Computed values

BaMgB2O5 [P21/c, No. 14]; r2SCAN; magnitude of the Mg quadrupole coupling constant: 9.14 MHz; frequency of the uppermost Mg NQR line: 2.64 MHz
LaPt3Ga2 [P6/mmm]; r2SCAN; optical absorption per unit volume of a small spherical particle in water between 400 and 700 nm: 23 μm²/μm³; optical absorption per unit volume of a small spherical particle in water between 700 and 1350 nm: 5.8 μm²/μm³
CsKPaBr6 [P-31c, No. 163]; r²SCAN+rVV10; formation energy from the elements: -1.85 eV per atom
La3PdGa5O14 [P321], at 300 K; r2SCAN; constant-volume volumetric heat capacity ρc_v: 2.43 MJ/(m³ K); cubic force at classical thermal amplitudes (% of harmonic): 16
ZrFeRhGa [F-43m, No. 216], under biaxial strain of +0.75% in the (001) plane; PBEsol; V/N: 14.4 Å3/atom
CdBeS2 [Pna21, No. 33]; DD-RSH-CAM with spin-orbit coupling; calculated excess of the smallest direct bandgap over the fundamental bandgap at the DD-RSH-CAM level: 0.00 eV
BeHgCdO3 [Imm2]; r2SCAN; min. optical phonon freq. at Γ (imag. as negative): -56.96 cm⁻¹
W2MoPt [P4/mmm, No. 123]; r2SCAN; ΘD (elastic): 352.8 K
RhNiZn2 [P4/mmm]; PBEsol; compression modulus: 187 GPa
Bi4SnS7 [P-3m1]; r²SCAN+rVV10; vibrational Helmholtz free energy at 50 K: 25 meV per atom; vibrational Helmholtz free energy at 100 K: 20 meV per atom; vibrational Helmholtz free energy at 200 K: -5 meV per atom; vibrational Helmholtz free energy at 298 K: -40 meV per atom; vibrational Helmholtz free energy at 600 K: -192 meV per atom; vibrational Helmholtz free energy at 1000 K: -453 meV per atom
SrSn3Se4 [Pm, No. 6]; r²SCAN+rVV10; principal component of the electric field gradient at the strontium site: 3.87 ×10²¹ V/m²; asymmetry parameter η of the Sr EFG tensor: 0.74; magnitude of the Sr quadrupole coupling constant: 28.6 MHz; frequency of the uppermost Sr NQR line: 4.54 MHz
BiGaO4 [Cmmm, No. 65]; r2SCAN; magnitude of the Ga quadrupole coupling constant: 15.3 MHz; frequency of the uppermost Ga NQR line: 7.96 MHz
B2 ScCu; r2SCAN; magnetic moment per atom: 0.00 μB/atom
Ti3SnO8 [Immm, No. 71]; r2SCAN; percent change in lattice parameter a per 1% change in volume: 0.19; percentage b-axis strain at 1% volumetric strain: 0.39; linear strain along c (%) per 1% increase in volume: 0.42
cubic lanthanum trihydride, n-type conduction; HSE06 + spin-orbit coupling; maximum power factor divided by relaxation time at 300 K: 28 ×10¹⁰ W/(m K² s); maximum power factor divided by relaxation time at 600 K: 91 ×10¹⁰ W/(m K² s); maximum power factor divided by relaxation time at 900 K: 160 ×10¹⁰ W/(m K² s)
LiMgTl [P63/mmc]; r2SCAN; unscreened free-electron (Drude) plasma energy: 6.59 eV; minimum principal-axis bare plasma energy ħω_p,min: 6.47 eV; lowest plasmon energy ħω_pl: 10.61 eV; −ε1/ε2 at 633 nm: 1.3; solar-weighted absorptance of an optically thick sample: 22 %; daylight transmittance of a 10 nm film: 27 %